{"compound": "Nb1 Zn17 Zr1", "space_group": "R3m, No. 160", "method": "r2SCAN", "electric field gradient (EFG) Vzz at zirconium nuclei [×10²¹ V/m²]": 2.61, "ηQ(Zr)": 0.00, "Zr quadrupolar coupling constant CQ (absolute value) [MHz]": 11.1, "maximum zirconium nuclear quadrupole resonance (NQR) frequency [MHz]": 3.33, "electric field gradient (EFG) Vzz at niobium nuclei [×10²¹ V/m²]": 2.75, "ηQ(Nb)": 0.00}
{"compound": "RuCd2H6", "space_group": "Fm-3m", "method": "r2SCAN", "electric field gradient (EFG) Vzz at ruthenium nuclei [×10²¹ V/m²]": 0.00, "electric field gradient (EFG) Vzz at cadmium nuclei [×10²¹ V/m²]": 0.00, "electric field gradient (EFG) Vzz at hydrogen nuclei [×10²¹ V/m²]": 1.01, "ηQ(H)": 0.00, "H quadrupolar coupling constant CQ (absolute value) [MHz]": 0.070, "maximum hydrogen nuclear quadrupole resonance (NQR) frequency [MHz]": 0.052}
{"compound": "Ca5 P1 Sb2", "space_group": "Pnma, No. 62", "method": "r2SCAN+rVV10", "electric field gradient (EFG) Vzz at antimony nuclei [×10²¹ V/m²]": 3.62, "ηQ(Sb)": 0.91, "Sb quadrupolar coupling constant CQ (absolute value) [MHz]": 47.5, "maximum antimony nuclear quadrupole resonance (NQR) frequency [MHz]": 12.8, "electric field gradient (EFG) Vzz at phosphorus nuclei [×10²¹ V/m²]": 2.32, "ηQ(P)": 0.23}
{"compound": "Cr2 Nb1 P1", "space_group": "Cmcm, No. 63", "method": "r2SCAN", "electric field gradient (EFG) Vzz at niobium nuclei [×10²¹ V/m²]": 2.67, "ηQ(Nb)": 0.34, "Nb quadrupolar coupling constant CQ (absolute value) [MHz]": 20.7, "maximum niobium nuclear quadrupole resonance (NQR) frequency [MHz]": 3.42, "electric field gradient (EFG) Vzz at chromium nuclei [×10²¹ V/m²]": -1.24, "ηQ(Cr)": 0.51}
{"compound": "Ag1 I1 N1", "space_group": "P2₁/c, No. 14", "method": "r2SCAN+rVV10", "electric field gradient (EFG) Vzz at iodine nuclei [×10²¹ V/m²]": 16.7, "ηQ(I)": 0.93, "I quadrupolar coupling constant CQ (absolute value) [MHz]": 278, "maximum iodine nuclear quadrupole resonance (NQR) frequency [MHz]": 74.4}
{"compound": "Ga2 Na2 Te3", "space_group": "C2/m, No. 12", "method": "r2SCAN+rVV10", "electric field gradient (EFG) Vzz at gallium nuclei [×10²¹ V/m²]": -7.64, "ηQ(Ga)": 0.00, "Ga quadrupolar coupling constant CQ (absolute value) [MHz]": 31.6, "maximum gallium nuclear quadrupole resonance (NQR) frequency [MHz]": 15.8}
{"compound": "Am3 Bi1 O14 Sn4", "space_group": "R3̄m, No. 166", "method": "r2SCAN", "electric field gradient (EFG) Vzz at bismuth nuclei [×10²¹ V/m²]": -19.9, "ηQ(Bi)": 0.00, "Bi quadrupolar coupling constant CQ (absolute value) [MHz]": 203, "maximum bismuth nuclear quadrupole resonance (NQR) frequency [MHz]": 33.8}
{"compound": "Pd2 Sc1 Zn3", "space_group": "P6/mmm, No. 191", "method": "r2SCAN", "electric field gradient (EFG) Vzz at scandium nuclei [×10²¹ V/m²]": 5.51, "ηQ(Sc)": 0.00, "Sc quadrupolar coupling constant CQ (absolute value) [MHz]": 29.3, "maximum scandium nuclear quadrupole resonance (NQR) frequency [MHz]": 6.28, "electric field gradient (EFG) Vzz at palladium nuclei [×10²¹ V/m²]": 0.40, "ηQ(Pd)": 0.00}
{"compound": "Cd1 Cu2 S3 Se1 Si1", "space_group": "Cm, No. 8", "method": "r2SCAN", "electric field gradient (EFG) Vzz at copper nuclei [×10²¹ V/m²]": 1.47, "ηQ(Cu)": 0.30, "Cu quadrupolar coupling constant CQ (absolute value) [MHz]": 7.83, "maximum copper nuclear quadrupole resonance (NQR) frequency [MHz]": 3.97, "electric field gradient (EFG) Vzz at cadmium nuclei [×10²¹ V/m²]": 7.58, "ηQ(Cd)": 0.11}
{"compound": "Ag4 La1 Y3", "space_group": "P4/mmm, No. 123", "method": "r2SCAN", "electric field gradient (EFG) Vzz at lanthanum nuclei [×10²¹ V/m²]": -0.26, "ηQ(La)": 0.00, "La quadrupolar coupling constant CQ (absolute value) [MHz]": 1.32, "maximum lanthanum nuclear quadrupole resonance (NQR) frequency [MHz]": 0.282, "electric field gradient (EFG) Vzz at silver nuclei [×10²¹ V/m²]": 2.46, "ηQ(Ag)": 0.81}
{"compound": "In5 Pd1 Sr1", "space_group": "P4/mmm, No. 123", "method": "r2SCAN", "electric field gradient (EFG) Vzz at strontium nuclei [×10²¹ V/m²]": 0.97, "ηQ(Sr)": 0.00, "Sr quadrupolar coupling constant CQ (absolute value) [MHz]": 7.13, "maximum strontium nuclear quadrupole resonance (NQR) frequency [MHz]": 1.19, "electric field gradient (EFG) Vzz at palladium nuclei [×10²¹ V/m²]": -0.72, "ηQ(Pd)": 0.00}
{"compound": "Ag1 Au2 Ca1 Zn2", "space_group": "P3̄m1, No. 164", "method": "r2SCAN", "electric field gradient (EFG) Vzz at calcium nuclei [×10²¹ V/m²]": -0.91, "ηQ(Ca)": 0.00, "Ca quadrupolar coupling constant CQ (absolute value) [MHz]": 0.895, "maximum calcium nuclear quadrupole resonance (NQR) frequency [MHz]": 0.192, "electric field gradient (EFG) Vzz at silver nuclei [×10²¹ V/m²]": 3.23, "ηQ(Ag)": 0.00}
{"compound": "CoAsTe", "space_group": "P21/c", "method": "r2SCAN", "electric field gradient (EFG) Vzz at cobalt nuclei [×10²¹ V/m²]": 1.34, "ηQ(Co)": 0.98, "Co quadrupolar coupling constant CQ (absolute value) [MHz]": 13.6, "maximum cobalt nuclear quadrupole resonance (NQR) frequency [MHz]": 2.61, "electric field gradient (EFG) Vzz at arsenic nuclei [×10²¹ V/m²]": 21.2, "ηQ(As)": 0.05}
{"compound": "Mn2 Na3 O6 Pu1", "space_group": "C2/m, No. 12", "method": "r2SCAN+U", "electric field gradient (EFG) Vzz at manganese nuclei [×10²¹ V/m²]": 1.75, "ηQ(Mn)": 0.14, "Mn quadrupolar coupling constant CQ (absolute value) [MHz]": 14.0, "maximum manganese nuclear quadrupole resonance (NQR) frequency [MHz]": 4.18}
{"compound": "Fe3 O13 P3 Pb1", "space_group": "P2₁/m, No. 11", "method": "r2SCAN+U", "electric field gradient (EFG) Vzz at lead nuclei [×10²¹ V/m²]": 4.38, "ηQ(Pb)": 0.30}
{"compound": "Cu1 Fe1 Hf1 Sc1", "space_group": "P4mm, No. 99", "method": "r2SCAN", "electric field gradient (EFG) Vzz at scandium nuclei [×10²¹ V/m²]": -0.73, "ηQ(Sc)": 0.00, "Sc quadrupolar coupling constant CQ (absolute value) [MHz]": 3.86, "maximum scandium nuclear quadrupole resonance (NQR) frequency [MHz]": 0.828, "electric field gradient (EFG) Vzz at hafnium nuclei [×10²¹ V/m²]": 8.96, "ηQ(Hf)": 0.00}